formula & space group & functional & result & experiment \\
\hline
WNi4Pt3 & #12 & DFT-r2SCAN & E_above_hull 44 meV/atom; cohesive energy 5.59 eV/atom; DOS(EF) 0.74 per eV per atom; bare linear specific-heat coefficient γb 13.92 mJ/(mol K²); density 16.1 g/cm³; formation energy per atom including spin-orbit coupling -0.133 eV/atom & - \\
MgPdIn5 & #123 & DFT-r2SCAN & E_above_hull 57 meV/atom; cohesive energy 2.75 eV/atom; DOS(EF) 0.39 per eV per atom; bare linear specific-heat coefficient γb 6.37 mJ/(mol K²); density 7.22 g/cm³ & - \\
BaSrNb2O6 & #123 & DFT-r2SCAN & E_above_hull 1 meV/atom; cohesive energy 6.48 eV/atom; DOS(EF) 0.25 per eV per atom; bare linear specific-heat coefficient γb 5.8 mJ/(mol K²); density 6.25 g/cm³ & - \\
Hf2ZrNbN4 & #10 & DFT-r2SCAN & E_above_hull 74 meV/atom; cohesive energy 7.23 eV/atom; DOS(EF) 0.35 per eV per atom; bare linear specific-heat coefficient γb 6.64 mJ/(mol K²); density 10.75 g/cm³; formation energy per atom including spin-orbit coupling -1.723 eV/atom & - \\
La3YPt8 & #160 & DFT-r2SCAN & E_above_hull 24 meV/atom; cohesive energy 6.27 eV/atom; DOS(EF) 0.28 per eV per atom; bare linear specific-heat coefficient γb 8.0 mJ/(mol K²); density 14.57 g/cm³; formation energy per atom including spin-orbit coupling -1.135 eV/atom & - \\
Y3CBi & #127 & DFT-r2SCAN & E_above_hull 19 meV/atom; cohesive energy 5.14 eV/atom; DOS(EF) 0.61 per eV per atom; bare linear specific-heat coefficient γb 7.15 mJ/(mol K²); density 6.82 g/cm³; formation energy per atom including spin-orbit coupling -0.664 eV/atom & - \\
ZrW2Fe9 & #166 & DFT-r2SCAN & E_above_hull 131 meV/atom; cohesive energy 5.23 eV/atom; DOS(EF) 0.56 per eV per atom; bare linear specific-heat coefficient γb 16.0 mJ/(mol K²); density 10.07 g/cm³; formation energy per atom including spin-orbit coupling 0.078 eV/atom & - \\
FeZnGe & #47 & DFT-r2SCAN & E_above_hull 102 meV/atom; cohesive energy 3.27 eV/atom; DOS(EF) 0.35 per eV per atom; bare linear specific-heat coefficient γb 2.49 mJ/(mol K²); density 6.92 g/cm³ & - \\
MgSnBi2 & #122 & r2SCAN+rVV10 & E_above_hull 99 meV/atom; cohesive energy 2.62 eV/atom; DOS(EF) 0.002 per eV per atom; bare linear specific-heat coefficient γb 0.024 mJ/(mol K²); density 6.27 g/cm³; formation energy per atom including spin-orbit coupling -0.028 eV/atom & - \\
CePd5Al2 & #139 & DFT-r2SCAN & E_above_hull 0.0 meV/atom; cohesive energy 4.85 eV/atom; DOS(EF) 0.53 per eV per atom; bare linear specific-heat coefficient γb 10.00 mJ/(mol K²); density 9.30 g/cm³ & Sommerfeld coefficient 56 mJ/(mol K²) (ZrNi2Al5 type) \\
Li23Sr6 & Fm-3m & DFT-r2SCAN & E_above_hull 0.0 meV/atom; cohesive energy 1.63 eV/atom; DOS(EF) 0.62 per eV per atom; bare linear specific-heat coefficient γb 42.0 mJ/(mol K²); density 1.37 g/cm³ & - \\
AuRhTe4 & #12 & r2SCAN+rVV10 & E_above_hull 24 meV/atom; cohesive energy 3.55 eV/atom; DOS(EF) 0.33 per eV per atom; bare linear specific-heat coefficient γb 4.68 mJ/(mol K²); density 8.84 g/cm³; formation energy per atom including spin-orbit coupling -0.269 eV/atom & - \\
Sc3As2Te & #139 & DFT-r2SCAN & E_above_hull 89 meV/atom; cohesive energy 4.84 eV/atom; DOS(EF) 0.32 per eV per atom; bare linear specific-heat coefficient γb 4.50 mJ/(mol K²); density 5.15 g/cm³; formation energy per atom including spin-orbit coupling -1.484 eV/atom & - \\
CaCu4Ga & #187 & DFT-r2SCAN & E_above_hull 0.0 meV/atom; cohesive energy 3.63 eV/atom; DOS(EF) 0.34 per eV per atom; bare linear specific-heat coefficient γb 4.86 mJ/(mol K²); density 6.58 g/cm³ & - \\
Ni3Al9Si & #194 & DFT-r2SCAN & E_above_hull 75 meV/atom; cohesive energy 4.23 eV/atom; DOS(EF) 0.36 per eV per atom; bare linear specific-heat coefficient γb 10.9 mJ/(mol K²); density 4.13 g/cm³ & - \\
V2MnFe & #123 & DFT-r2SCAN & E_above_hull 15 meV/atom; cohesive energy 4.46 eV/atom; DOS(EF) 0.39 per eV per atom; bare linear specific-heat coefficient γb 3.64 mJ/(mol K²); density 6.66 g/cm³ & - \\
BaMgZnGa & #160 & DFT-r2SCAN & E_above_hull 94 meV/atom; cohesive energy 2.26 eV/atom; DOS(EF) 0.66 per eV per atom; bare linear specific-heat coefficient γb 6.20 mJ/(mol K²); density 4.42 g/cm³ & - \\
TiNiRhCu & #47 & DFT-r2SCAN & E_above_hull 23 meV/atom; cohesive energy 5.16 eV/atom; DOS(EF) 0.21 per eV per atom; bare linear specific-heat coefficient γb 1.96 mJ/(mol K²); density 9.00 g/cm³ & - \\
Cs4Pa3O10 & I4/mmm & DFT-r2SCAN & E_above_hull 24 meV/atom; cohesive energy 5.98 eV/atom; DOS(EF) 0.39 per eV per atom; bare linear specific-heat coefficient γb 15.5 mJ/(mol K²); density 7.12 g/cm³; formation energy per atom including spin-orbit coupling -3.062 eV/atom & - \\
Sc2S3-type Yb2Se3 & - & r2SCAN+rVV10 & E_above_hull 93 meV/atom; cohesive energy 4.36 eV/atom; DOS(EF) 0.72 per eV per atom; bare linear specific-heat coefficient γb 8.50 mJ/(mol K²); density 7.05 g/cm³; formation energy per atom including spin-orbit coupling -1.878 eV/atom & density 7.33 g/cm³ (orthorhombic), formation enthalpy -965.7 kJ/mol, or -2.002 eV/atom (298 K, direct synthesis calorimetry) \\
SnNb2F11 & #72 & DFT-r2SCAN & E_above_hull 43 meV/atom; cohesive energy 4.93 eV/atom; DOS(EF) 0.10 per eV per atom; bare linear specific-heat coefficient γb 3.5 mJ/(mol K²); density 3.99 g/cm³; formation energy per atom including spin-orbit coupling -3.081 eV/atom & - \\
TiTa3Mo4 & #123 & DFT-r2SCAN & E_above_hull 34 meV/atom; cohesive energy 6.53 eV/atom; DOS(EF) 1.02 per eV per atom; bare linear specific-heat coefficient γb 19.20 mJ/(mol K²); density 12.33 g/cm³; formation energy per atom including spin-orbit coupling -0.150 eV/atom & - \\
Ca2Fe3Al9 & #15 & DFT-r2SCAN & E_above_hull 97 meV/atom; cohesive energy 3.82 eV/atom; DOS(EF) 0.48 per eV per atom; bare linear specific-heat coefficient γb 15.8 mJ/(mol K²); density 3.47 g/cm³ & - \\
Y2Au4Ga3Al & P-4m2 & DFT-r2SCAN & E_above_hull 1 meV/atom; cohesive energy 4.11 eV/atom; DOS(EF) 0.43 per eV per atom; bare linear specific-heat coefficient γb 10.2 mJ/(mol K²); density 10.22 g/cm³; formation energy per atom including spin-orbit coupling -0.730 eV/atom & - \\